Crystal & Symmetry & Method & Remark & Result & measured \\
\hline
FeTiTa2O8 & P2 & DFT (PBE) & - & max. atomic moment 3.40 μ_B; net magnetization 0.00 T; energy gain of the FM state over the most stable alternative spin configuration -7 meV per magnetic atom & - \\
TiTaO4 & I-4m2 & DFT (r2SCAN) & the magnetic order is undecided & max. atomic moment 0.54 μ_B; net magnetization 0.12 T; magnitude of the spin polarization at the Fermi level 75 %; energy gain of the FM state over the most stable alternative spin configuration 2.4 meV per magnetic atom & - \\
ThUCP & P4/nmm & DFT (r2SCAN) & - & max. atomic moment 1.77 μ_B; net magnetization 0.00 T; magnitude of the spin polarization at the Fermi level 0.0 %; energy gain of the FM state over the most stable alternative spin configuration -7 meV per magnetic atom & - \\
tetragonal LaMgSi & P4/nmm, no. 129 & DFT (r2SCAN) & - & max. atomic moment 0.29 μ_B; net magnetization 0.13 T; magnitude of the spin polarization at the Fermi level 3 %; energy gain of the FM state over the most stable alternative spin configuration 17.7 meV per magnetic atom & - \\
rock-salt GdS & - & DFT (r2SCAN) & - & max. atomic moment 7.03 μ_B; net magnetization 0.00 T; magnitude of the spin polarization at the Fermi level 0.0 %; energy gain of the FM state over the most stable alternative spin configuration -52 meV per magnetic atom & - \\
Rb2BeCo2O4 & P42/nnm & DFT (r2SCAN) & - & max. atomic moment 2.33 μ_B; net magnetization 0.00 T; energy gain of the FM state over the most stable alternative spin configuration -84 meV per magnetic atom & - \\
rhombohedral Co2MnWO6 & R3, no. 146 & r2SCAN+U & - & max. atomic moment 4.15 μ_B; energy gain of the FM state over the most stable alternative spin configuration -15.6 meV per magnetic atom & - \\
KBeMnF6 & C2/c & hybrid DFT (HSE06) & - & max. atomic moment 3.20 μ_B; net magnetization 0.00 T; energy gain of the FM state over the most stable alternative spin configuration 0.0 meV per magnetic atom & - \\
NaCoO2 & I-42d & r2SCAN+U & - & max. atomic moment 2.75 μ_B; net magnetization 0.00 T; energy gain of the FM state over the most stable alternative spin configuration -181 meV per magnetic atom & - \\
Ba3Sr2Fe3O12 & P1 & r2SCAN+U & - & max. atomic moment 2.54 μ_B; net magnetization 0.00 T; energy gain of the FM state over the most stable alternative spin configuration -7 meV per magnetic atom & - \\
rhombohedral NaMnTiI7 & R3, no. 146 & DFT (PBE) & - & max. atomic moment 4.13 μ_B; net magnetization 0.00 T; energy gain of the FM state over the most stable alternative spin configuration -2 meV per magnetic atom & - \\
Rb2HgCrF4 & I4/mmm & r2SCAN+U & - & max. atomic moment 2.90 μ_B; net magnetization 0.00 T; energy gain of the FM state over the most stable alternative spin configuration -43 meV per magnetic atom & - \\
monoclinic K2Os3O8 & C2/m, no. 12 & r2SCAN+rVV10 & - & max. atomic moment 0.57 μ_B; net magnetization 0.00 T; magnitude of the spin polarization at the Fermi level 0.0 %; energy gain of the FM state over the most stable alternative spin configuration -30.4 meV per magnetic atom & - \\
tetragonal YMn2B2 & I4/mmm, no. 139 & DFT (r2SCAN) & - & max. atomic moment 2.94 μ_B; net magnetization 0.00 T; magnitude of the spin polarization at the Fermi level 0.0 %; energy gain of the FM state over the most stable alternative spin configuration -69.2 meV per magnetic atom & - \\
VO2 & Pca21 & PBE+U & - & max. atomic moment 0.84 μ_B; net magnetization 0.39 T; energy gain of the FM state over the most stable alternative spin configuration 17 meV per magnetic atom & - \\
monoclinic NaNiMn2O6 & C2/m, no. 12 & r2SCAN+U & - & max. atomic moment 2.64 μ_B; net magnetization 0.49 T & - \\
trigonal U3N2S & P-3m1, no. 164 & DFT (r2SCAN) & the magnetic order is undecided & max. atomic moment 1.86 μ_B; net magnetization 0.00 T; magnitude of the spin polarization at the Fermi level 0.0 %; energy gain of the FM state over the most stable alternative spin configuration -7 meV per magnetic atom & - \\
Cs2TaBr4F2 & C2/m & r2SCAN+rVV10 & - & max. atomic moment 0.33 μ_B; net magnetization 0.00 T; energy gain of the FM state over the most stable alternative spin configuration -4 meV per magnetic atom & - \\
orthorhombic RbCr2SbO6 & Cmcm, no. 63 & r2SCAN+U & - & max. atomic moment 2.47 μ_B; net magnetization 0.00 T; energy gain of the FM state over the most stable alternative spin configuration -8 meV per magnetic atom & - \\
tetragonal RaAc2AgO5 & P4/mbm, no. 127 & DFT (r2SCAN) & the magnetic order is undecided & max. atomic moment 0.40 μ_B; net magnetization 0.07 T; energy gain of the FM state over the most stable alternative spin configuration 0.0 meV per magnetic atom & - \\
tetragonal CsMnCl4 & P4/mbm, no. 127 & r2SCAN+U & - & max. atomic moment 3.82 μ_B; net magnetization 0.00 T; energy gain of the FM state over the most stable alternative spin configuration -4 meV per magnetic atom & - \\
Fe3OCl5 & Cm & r2SCAN+rVV10 & the magnetic order is undecided & max. atomic moment 3.42 μ_B; net magnetization 0.28 T; magnitude of the spin polarization at the Fermi level 26 %; energy gain of the FM state over the most stable alternative spin configuration -41 meV per magnetic atom & - \\
hexagonal Co2As & P-62m, no. 189 & DFT (r2SCAN) & the magnetic order is undecided & max. atomic moment 1.46 μ_B; net magnetization 0.58 T; magnitude of the spin polarization at the Fermi level 8 %; energy gain of the FM state over the most stable alternative spin configuration 0.0 meV per magnetic atom & - \\
MnFe2Ir3 & P-3m1 & DFT (r2SCAN) & the magnetic order is undecided & max. atomic moment 3.74 μ_B; net magnetization 0.61 T; magnitude of the spin polarization at the Fermi level 52 %; energy gain of the FM state over the most stable alternative spin configuration -81 meV per magnetic atom & - \\
monoclinic LiFeAs2O7 & P2_1, no. 4 & r2SCAN+U & - & max. atomic moment 4.03 μ_B; net magnetization 0.00 T; energy gain of the FM state over the most stable alternative spin configuration -15 meV per magnetic atom & LiFeAs2O7 (C2): ordered moment = 4.28 μB (for Fe, incommensurate spiral structure, neutron powder diffraction) \\
trigonal Eu2NF2 & P-3m1, no. 164 & DFT (PBE) & - & max. atomic moment 6.35 μ_B; net magnetization 1.87 T; magnitude of the spin polarization at the Fermi level 100 %; energy gain of the FM state over the most stable alternative spin configuration 1 meV per magnetic atom & - \\
monoclinic TiVBr4F2 & P2/c, no. 13 & r2SCAN+U+rVV10 & the magnetic order is undecided & max. atomic moment 1.55 μ_B; net magnetization 0.19 T; energy gain of the FM state over the most stable alternative spin configuration 0.2 meV per magnetic atom & - \\
Li2SrEuBi2 & P-3m1 & DFT (r2SCAN) & the magnetic order is undecided & max. atomic moment 6.96 μ_B; net magnetization 0.00 T; energy gain of the FM state over the most stable alternative spin configuration 0.0 meV per magnetic atom & - \\
monoclinic Cs2MnI4 & P2_1/m, no. 11 & r2SCAN+U+rVV10 & - & max. atomic moment 4.49 μ_B; net magnetization 0.00 T; energy gain of the FM state over the most stable alternative spin configuration -1 meV per magnetic atom & - \\
NbNi2ZnSb2 & I-42d & DFT (r2SCAN) & - & max. atomic moment 0.20 μ_B; net magnetization 0.06 T; magnitude of the spin polarization at the Fermi level 30 %; energy gain of the FM state over the most stable alternative spin configuration 3 meV per magnetic atom & - \\
U2OsC2 & I4/mmm & DFT (PBE) & - & max. atomic moment 0.50 μ_B; net magnetization 0.00 T; magnitude of the spin polarization at the Fermi level 0.0 %; energy gain of the FM state over the most stable alternative spin configuration -2 meV per magnetic atom & - \\
monoclinic Li2CoF4 & C2/m, no. 12 & r2SCAN+U & the magnetic order is undecided & max. atomic moment 2.64 μ_B; net magnetization 0.48 T; energy gain of the FM state over the most stable alternative spin configuration 0.0 meV per magnetic atom & - \\